Computed values

Task: estimate the r²SCAN result for Mn7Ge3 (I4/mmm, #139).
Answer: volume 14.0 Å³/atom